DFT results

1. cubic ZnS(110) deposited on orthorhombic LiC(112), lattice match 2: r2SCAN+rVV10 work of separation 0.589 J/m², minimum interfacial distance 1.97 Å, interface dipole barrier 1.11 eV
2. orthorhombic Ni3B(010) deposited on hexagonal NbSe2(0001): r2SCAN+rVV10 work of separation 2.30 J/m², minimum interfacial distance 2.18 Å, contact potential difference Φ(film) − Φ(substrate) -0.94 eV
3. body-centered tetragonal In(101) deposited on orthorhombic Cu3Sn(100): r2SCAN+rVV10 work of separation 1.42 J/m², minimum interfacial distance 2.70 Å, contact potential difference Φ(film) − Φ(substrate) -0.90 eV
4. R32 Ni3S2(10-11) on P42/mnm ZnSb2O6(100): r2SCAN+rVV10 (remark: this method failed a lab check: work of separation) work of separation 0.861 J/m²
5. β′-TaRu(101) deposited on cubic TaN(100): r2SCAN+rVV10 work of separation 4.04 J/m², minimum interfacial distance 2.13 Å, contact potential difference Φ(film) − Φ(substrate) 1.46 eV
6. cubic CaS(100) deposited on α-CdP2(100): r2SCAN+rVV10 work of separation 0.470 J/m², minimum interfacial distance 2.74 Å, interface dipole barrier -0.720 eV
7. orthorhombic RuB2(110) deposited on rhombohedral AlF3(11-20): r2SCAN+rVV10 (remark: this method failed a lab check: work of separation) work of separation 0.469 J/m²
8. cubic InSb(110) deposited on scheelite-type CaZnF4(101): r2SCAN+rVV10 work of separation 0.567 J/m², minimum interfacial distance 2.06 Å, interface dipole barrier -0.0679 eV
9. P63/mmc Ho(0001) on Cmm2 V2MoO8(010): r2SCAN+rVV10 (remark: this method failed a lab check: work of separation) work of separation 7.70 J/m²
10. hexagonal CaIn2P2(0001) deposited on tetragonal TlInTe2(110): r2SCAN+rVV10 work of separation 0.705 J/m², minimum interfacial distance 2.92 Å, interface dipole barrier 0.471 eV
11. tetragonal SrNb4O6(001) deposited on rock-salt MgO(100): r2SCAN+rVV10 (remark: this method failed a lab check: work of separation) work of separation 1.94 J/m²
12. P-6m2 WC(10-10) on F-43m CdTe(100): r2SCAN+rVV10 (remark: this method failed a lab check: work of separation) work of separation 1.35 J/m²
13. Mo(110) on Sr-ended SrHfO3(010) (orthorhombic perovskite structure): r2SCAN+rVV10 (remark: this method failed a lab check: a work of adhesion's change between two substrates) work of separation 1.12 J/m², metal–substrate work of adhesion W_a (not exceeding 2σ_metal) 1.12 J/m², wetting angle 132 degrees
14. pyrite-type CuS2(110) deposited on rhombohedral BiFeO3(11-20): r2SCAN+rVV10 (remark: this method failed a lab check: work of separation) work of separation 1.12 J/m²
15. P-421c Pd4S(110) on Pnma PtGe(011): r2SCAN+rVV10 work of separation 2.97 J/m², minimum interfacial distance 2.44 Å, contact potential difference Φ(film) − Φ(substrate) -0.207 eV
16. zinc-blende AlSb(110) deposited on orthorhombic SnS(100): r2SCAN+rVV10 work of separation 0.370 J/m², minimum interfacial distance 2.24 Å, interface dipole barrier 1.24 eV
17. tetragonal CdSnP2(110) deposited on cubic CdS(110): r2SCAN+rVV10 work of separation 1.31 J/m², minimum interfacial distance 2.49 Å, interface dipole barrier -0.0601 eV
18. monoclinic AlNbO4(110) deposited on zinc-blende ZnTe(110): r2SCAN+rVV10 work of separation 0.568 J/m², minimum interfacial distance 2.02 Å, interface dipole barrier -0.502 eV
19. Pnma PtSi(100) on Pnma FeB(001): r2SCAN+rVV10 work of separation 2.88 J/m², minimum interfacial distance 2.03 Å, contact potential difference Φ(film) − Φ(substrate) 0.392 eV
20. tetragonal Bi2O2Te(101) deposited on monoclinic LuTaO4(010): r2SCAN+rVV10 work of separation 0.31 J/m², minimum interfacial distance 2.85 Å
21. cubic CdS(111)B deposited on hexagonal CaIn2P2(0001), lattice match 3: r2SCAN+rVV10 work of separation 1.46 J/m², minimum interfacial distance 2.46 Å, interface dipole barrier 1.79 eV
22. Fm-3m CsF(100) on R-3 CaPtF6(11-20): r2SCAN+rVV10 work of separation 0.450 J/m², minimum interfacial distance 2.09 Å, interface dipole barrier -1.09 eV
23. rhombohedral RbLuO2(0001) deposited on rhombohedral CrGeTe3(0001): r2SCAN+rVV10 work of separation 0.382 J/m², minimum interfacial distance 3.78 Å, interface dipole barrier -3.32 eV
24. orthorhombic HfGeTe4(010) deposited on orthorhombic Bi2S3(100): r2SCAN+rVV10 work of separation 0.392 J/m², minimum interfacial distance 3.50 Å, interface dipole barrier -0.209 eV
25. R-3m Pt3Te4(0001) on Pnnm RuAs2(010): r2SCAN+rVV10 (remark: this method failed a lab check: work of separation) work of separation 0.65 J/m²
26. cubic LaAlO3(110) deposited on cubic Ag2O(110): r2SCAN+rVV10 work of separation 1.26 J/m², minimum interfacial distance 2.20 Å, interface dipole barrier 0.317 eV
27. cubic MgAl2O4(110) deposited on cubic CsF(110), lattice match 2: r2SCAN+rVV10 work of separation 0.982 J/m², minimum interfacial distance 1.77 Å, interface dipole barrier 2.90 eV
28. Pnma NaMgF3(010) on P63mc ZnO(11-20): r2SCAN+rVV10 work of separation 1.53 J/m², minimum interfacial distance 2.00 Å, interface dipole barrier -0.905 eV
29. pyrite-type RuTe2(100) deposited on cubic SrTe(100): r2SCAN+rVV10 work of separation 0.62 J/m², minimum interfacial distance 3.19 Å, interface dipole barrier 1.12 eV
30. orthorhombic ScGe(001) deposited on hexagonal GaN(10-10): r2SCAN+rVV10 (remark: this method failed a lab check: work of separation) work of separation 2.01 J/m²
31. cubic NaCl(110) deposited on orthorhombic TlI(001), lattice match 2: r2SCAN+rVV10 work of separation 0.358 J/m², minimum interfacial distance 2.96 Å, interface dipole barrier -0.0550 eV
32. cubic KZnF3(110) deposited on tetragonal CuInS2(110): r2SCAN+rVV10 work of separation 0.908 J/m², minimum interfacial distance 2.21 Å, interface dipole barrier 0.108 eV